DFT results

RaCoP₂O₇ (P1̄)
functional: r2SCAN+U
formation energy: -2.6 eV per atom

KLuP₂O₇ (P2₁/c)
functional: r2SCAN
formation energy: -2.9 eV per atom

PtTeSe (P3̄m1)
functional: MACE-MPA-0 (machine-learned potential)
remark: doubtful: it includes the strain energy of another functional's geometry
formation energy: -0.4 eV per atom

ScTiCo₄ (F4̄3m)
functional: r2SCAN
formation energy: -0.2 eV per atom

RbGa₂Br₈ (C2/m)
functional: r2SCAN+rVV10
formation energy: -1.0 eV per atom

ordered Mg₀.₂₅Zn₀.₇₅SiAs₂ (P1)
functional: PET-MAD-S 1.6 (machine-learned potential)
formation energy: -0.3 eV per atom

SnGeSe2 (Pmn21)
functional: r2SCAN+rVV10
formation energy: -0.3 eV per atom

Pt4SiGe3 (Cm)
functional: r2SCAN
formation energy: -0.3 eV per atom

Heusler MnPd₂Sn
functional: HSE06
remark: doubtful: it includes the strain energy of another functional's geometry
formation energy: -0.7 eV per atom

CsPbIBr₂ (Pnma)
functional: r2SCAN
formation energy: -1.4 eV per atom

ScCoGe (Pnma)
functional: r2SCAN
formation energy: -0.7 eV per atom

LiAgCdSiSe3Te (P1)
functional: r2SCAN
formation energy: -0.6 eV per atom

CuSO4 (Pnma)
functional: HSEsol
formation energy: -1.3 eV per atom
experimental value: formation enthalpy = -769.9 kJ/mol, or -1.33 eV/atom (orthorhombic, 298 K)

Y₂Cu₄ZnSi₃ (P4̄m2)
functional: r2SCAN
formation energy: -0.6 eV per atom

Ga4N2PAs (P3m1), P3m1 order with 20% unlike pairs
functional: PET-OMat-S (machine-learned potential)
formation energy: -0.2 eV per atom

ZrNiSi2 (Cmcm)
functional: r2SCAN
formation energy: -0.8 eV per atom

Bi₂RuTiO₆ (C2/m)
functional: PBEsol
formation energy: -1.5 eV per atom

Ag2SnGeCl6 (R3)
functional: WC
formation energy: -0.9 eV per atom

C₁₁H₁₃BrO₃ (C2)
functional: r2SCAN+rVV10
formation energy: -0.3 eV per atom

In₆MoO₁₂ (R3̄)
functional: r2SCAN
formation energy: -1.8 eV per atom

ScZr₃In (Cmcm)
functional: r2SCAN
formation energy: -0.1 eV per atom

CaAlSiN₃ (Cc)
functional: PBE
formation energy: -1.3 eV per atom

NiCoSnS4 (P4122)
functional: r2SCAN+rVV10
formation energy: -0.5 eV per atom

Ga₅BP₆ (Pmm2)
functional: PBEsol
formation energy: -0.3 eV per atom

BaPbMnO₄ (I4mm)
functional: LDA
remark: doubtful: it includes the strain energy of another functional's geometry
formation energy: -2.3 eV per atom

ordered Ba₀.₅Sr₀.₅Ag₂S₂ (C2/m)
functional: LDA
formation energy: -1.0 eV per atom

La₄AgSnO (Cmcm)
functional: r2SCAN
formation energy: -1.2 eV per atom

AgHoO₂ (R3̄m)
functional: r2SCAN
remark: not the ground state
formation energy: -2.4 eV per atom

LiRhPdSi (F4̄3m)
functional: r2SCAN
formation energy: -0.8 eV per atom

Ti₃WC₄ (R3̄m)
functional: r2SCAN
formation energy: -0.7 eV per atom

BaCu₃S₃ (Pm3̄n)
functional: r2SCAN
formation energy: -0.9 eV per atom

CaAg₆Cl₈ (P3̄)
functional: r2SCAN+rVV10
formation energy: -1.0 eV per atom